DFT results

Task: estimate the PBEsol result for GaFeMn in Pnma, orthorhombic.
Answer: EPC constant λ for minority-spin electrons 0.26 and spin-resolved λtr for the minority channel 0.26

Q: What does HSE06 give for Li_Sr in Zn₄Cu₂Sr₉O₁₄ in C2/m, monoclinic (site 4i at 0.19 0 0.07) (remark: further charges may be stable)?
A: The (0/-) CTL above the VBM is 0.79 eV and the (0/-) CTL below the CBM is 2.84 eV.

Task: estimate the PBEsol result for AlGa₂As₃ in C2, monoclinic.
Answer: polycrystalline longitudinal elastic wave velocity vl 5.146 km s⁻¹, transverse acoustic velocity vT in polycrystalline form 2.963 km s⁻¹ and Debye temperature from elastic wave velocities 345.9 K

Q: What does r²SCAN give for the β′-ZnAg(111) surface in Pm3̄m, cubic (terminated by half a plane of Zn, with Ag beneath)?
A: The isotropic part of the surface stress tensor (positive for tension) is 1.2 N/m.